Computed values

- Sc2PtAuGe2 [P3m1]: PBEsol with spin–orbit coupling intrinsic resistivity at 300 K 27.0 micro-ohm cm
- Zr2CN [P63/mmc], at the lattice parameters of Nb2CN: r2SCAN intrinsic resistivity at 300 K 28.1 micro-ohm cm